Simulation summary

Pt2BeAl (P21) by r²SCAN → cell volume V (Z = 2) 106.1 Å³
orthorhombic LiLa4AlO8 (Cmmm) by HSE → cell volume V (Z = 2) 359.2 Å³
cubic SrCl2 by GGA-PBE → cell volume V (12 atoms) 349.1 Å³
trigonal Mg5CdO6 (P-3m1) by r²SCAN → cell volume V 118.9 Å³, number of formula units Z 1, volume per atom 9.910 Å³
MnF6 (P-1) by r²SCAN+U+rVV10 → cell volume V (7 atoms) 84.07 Å³
Ag2HgGeSe4 (Pmn21) by r²SCAN+D4 → cell volume V 418.7 Å³, number of formula units Z 2
tetragonal Zr2N2O (I4/mmm) by HSE → cell volume V 176.1 Å³, number of atoms in the cell 10
tetragonal NiAu2Zn3 (P4/mmm) by SevenNet-0 (machine-learned potential) (remark: doubtful: it relaxed to a cell whose proportions differ from the given one's by over 8%) → cell volume V (Z = 1) 89.04 Å³
monoclinic C3H5ClN2O (P21/c) by r²SCAN+rVV10 → cell volume V 484.8 Å³, number of formula units Z 4
tetragonal La2Pd4GaGe3 (P-4m2) by r²SCAN → cell volume V 194.5 Å³, number of atoms in the cell 10
ScGaS3 (P-3m1) by r²SCAN+D4 → cell volume V (10 atoms) 217.3 Å³, volume per atom 21.73 Å³
trigonal Ge2Sb2Te5 by r²SCAN+rVV10 → cell volume V 272.1 Å³, number of atoms in the cell 9, volume per atom 30.23 Å³
monoclinic HfZrN2O (Cm) by GGA-PBEsol → cell volume V (30 atoms) 353.6 Å³, volume per atom 11.79 Å³
cubic Gd2O3 by r²SCAN → cell volume V (Z = 16) 1260 Å³
Hf3ZrSe4H8 (R3m) by WC → cell volume V (hexagonal axes) 564.2 Å³, number of formula units Z 3
monoclinic Cu3NCl2I (Pm) by GGA-PBEsol → cell volume V (7 atoms) 136.7 Å³, volume per atom 19.53 Å³
rhombohedral Fe9Si3O16 (R3m) by r²SCAN → cell volume V (hexagonal axes, Z = 3) 835.0 Å³
dhcp Pd (P63/mmc) by GGA-PBEsol → cell volume V 58.56 Å³, number of atoms in the cell 4
Sr2WReO6 (Fm-3m) by GGA-PBEsol → cell volume V 498.2 Å³, number of atoms in the cell 40
rhombohedral Au2InSn (R3m) by GGA-PBEsol → cell volume V (hexagonal axes, Z = 3) 270.5 Å³
trigonal Np2TaRh9 (P-3m1) by MACE-MPA-0 (machine-learned potential) → cell volume V (Z = 1) 189.9 Å³
Mo2HF7 (I41md) by r²SCAN+U → cell volume V 672.8 Å³, number of atoms in the cell 40
cubic Nb3V3N (Fd-3m) by r²SCAN → cell volume V (112 atoms) 1576 Å³
trigonal In4B2P5Sb (P3m1) by GGA-PBEsol → cell volume V (12 atoms) 261.0 Å³, volume per atom 21.75 Å³